Calculations on monoclinic Cs3Pu(PO4)2 (C2/m, no. 12) with r2SCAN+U yield an E_hull of 0.0 meV/atom and a calculated density of 5.34 g cm⁻³.
Calculations on a vacant O site in pyroxene-type BiGaO3 (4c site (0, 0.36, 0.25)) with DD-RSH-CAM (remark: further charges may be stable; The perfect crystal gains by a distortion that a defect or a carrier set off in another calculation, so it is probably unstable at 0 K, and these numbers are for the undistorted form) yield a (2+/0) thermodynamic transition level above the valence band edge of 3.51 eV and a (2+/0) thermodynamic transition level below the conduction band edge of 0.36 eV.
Calculations on orthorhombic ordered TiGa0.5Al2.5 (Pbam, no. 55) with r²SCAN yield an average interband contribution to Im(ε) in the 800–2500 nm range of 26.
With EAM (force field), we obtain for the (010) surface of AuAg3 (C2/m) (4.3 Å film) a surface energy per unit area of 1.14 J/m².
Calculations on rhombohedral La2Ni16Ga (R3m, no. 160) with r²SCAN yield a site magnetic moment (max.) of 0.56 μB, a saturation magnetic polarisation Js of 0.33 T, an abs(P(EF)) of 59 % and an energetic preference for ferromagnetism over the lowest-lying alternative ordering of 29 meV per magnetic atom.
With r²SCAN, we obtain for chalcopyrite Ga0.5Al0.5As (I-42d, no. 122) (remark: signs depend on the cell's orientation) an e14 coefficient of -0.15 C/m2 and an e36 coefficient of -0.15 C/m2.
With r2SCAN+rVV10 with HSE06 band edges, we obtain for Sn replacing Sb in monoclinic ScSbSe3 (P21/m, no. 11) a (0/−) thermodynamic transition level above the valence band edge of 0.03 eV and a (0/−) thermodynamic transition level below the conduction band edge of 1.10 eV.
With r2SCAN+D3(BJ)-ATM, we obtain for hexagonal K3BO3 (P63/m, no. 176) (remark: doubtful: it includes the strain energy of another functional's geometry) a formation energy of -2.10 eV per atom.
With r2SCANh, we obtain for tetragonal BiFeCl4 (P4/nnc, no. 126) a calculated E_gap of 2.43 eV.
With r²SCAN, we obtain for La4Pd2N (C2/m) an average La Bader charge of 1.22 e, an average Pd Bader charge of -1.54 e and an average N Bader charge of -1.80 e.
Calculations on rhombohedral Zr2CBi2 (R-3m, no. 166) with r2SCAN+rVV10 yield an ε2 at 3 eV excluding the intraband (Drude) term of 11 and an ε2 at 5 eV excluding the intraband (Drude) term of 7.9.
With r2SCAN+rVV10, we obtain for orthorhombic La4InBiN (Cmcm, no. 63) a net magnetic moment μ of 0.06 μB per atom.
With PBEsol, we obtain for orthorhombic ScHfLuTi5 (Amm2, no. 38) a formation energy of 0.07 eV per atom.
Calculations on KMnVCl6 (P312) with r2SCAN+U+rVV10 yield a Curie transition temperature of 7.5 K, a mean-field ordering temperature of 22 K, a paramagnetic Curie–Weiss temperature of 15 K and a bandwidth of the spin-wave dispersion of 7.9 meV.
With r²SCAN, we obtain for tetragonal HgCd(SeCN)4 (I-4, no. 82) a mean atoms-in-molecules (AIM) basin volume for Hg of 25.1 Å^3, a mean atoms-in-molecules (AIM) basin volume for Cd of 18.7 Å^3, a mean atoms-in-molecules (AIM) basin volume for C of 12.1 Å^3, a mean atoms-in-molecules (AIM) basin volume for N of 21.7 Å^3 and a mean atoms-in-molecules (AIM) basin volume for Se of 34.5 Å^3.
With HSE06+SOC, we obtain for monoclinic Zn2Si2SbAs3 (C2, no. 5) an undoped electrical conductivity over relaxation time at 900 K of 0.0014 ×10¹⁸ per Ω m s.